First-principles data

formula, space group, case, theory, remark, result
AgSrSi₃, Fmm2, -, GGA-PBEsol, -, density of states within about 0.4 eV of the Fermi energy 0.255 states/eV per atom
CuCa₂O₃ (001), Immm, terminated by O over Ca, r²SCAN, -, surface energy per unit area 0.92 J/m^2
rutile TiO₂, -, vacancy–vacancy defect pair (V_Ti–V_O), HSE, sensitive to the host's soft mode; the host may rearrange around v_O–v_Ti(0), metastable (0/1-) thermodynamic transition level above the valence band edge 1.29 eV; metastable (0/1-) thermodynamic transition level below the conduction band edge 2.09 eV
HfZr5Co6, Immm, -, r²SCAN, -, magnetic polarization J 0.35 T; spin polarization at the Fermi level 53 %
Ga4Al4TeSe7, P3m1, -, TASK, -, orientationally averaged effective hole mass (harmonic average) 0.287 m0
"amorphous hafnium lanthanum aluminum zirconium oxide (La/(Hf+La+Al+Zr) = 0.31, Al/(Hf+La+Al+Zr) = 0.15, Zr/(Hf+La+Al+Zr) = 0.12)", -, -, r²SCAN+rVV10, a learned potential made the glass, isochoric specific heat capacity from harmonic phonons at 100 K 0.144 kJ/(kg K); isochoric specific heat capacity from harmonic phonons at 150 K 0.212 kJ/(kg K); isochoric specific heat capacity from harmonic phonons at 200 K 0.264 kJ/(kg K); isochoric specific heat capacity from harmonic phonons at 250 K 0.302 kJ/(kg K); isochoric specific heat capacity from harmonic phonons at 300 K 0.330 kJ/(kg K); isochoric specific heat capacity from harmonic phonons at 400 K 0.365 kJ/(kg K)
Z phase (NbCrN), -, -, r²SCAN, -, density ρ 7.78 g/cc; energy relative to competing phases 70 meV atom⁻¹; E_coh per atom 5.73 eV/atom; N(EF) 0.41 per eV per atom
Rh₄Mn, I4/m, -, r²SCAN, -, electronic density of states at the Fermi level N(EF) 1.15 per eV per atom
Hf₃Sr₄O₁₀, I4/mmm, "Hf 4f, reference: hafnium, in space group 194", r²SCAN, -, core-electron binding energy (CEBE) measured from the VB top 13.50 eV; core-level shift -0.70 eV; core-level shift excluding final-state screening -2.77 eV; final-state contribution to the core-level shift 2.07 eV
BaSrZnP2, Cmc21, electrons, HSE06 + SOC, -, Seebeck coefficient at 900 K and a carrier concentration of 1e+18 cm⁻³ -552 uV/K; Seebeck coefficient at 900 K and a carrier concentration of 1e+19 cm⁻³ -356 uV/K; Seebeck coefficient at 900 K and a carrier concentration of 1e+20 cm⁻³ -176 uV/K; Seebeck coefficient at 900 K and a carrier concentration of 1e+21 cm⁻³ -67 uV/K
Ni2InAuSn2, P-4m2, -, r²SCAN+rVV10, -, volume per atom 18.5 Å³ per atom
HoAuSn(100) [F4̄3m]/BaSnO₃(100) [Pm3̄m] interface, -, -, r²SCAN+rVV10 with HSE06 band edges, 4f levels left out, ΔEv (HoAuSn relative to BaSnO₃) 3.62 eV; ΔEc (HoAuSn relative to BaSnO₃) 1.08 eV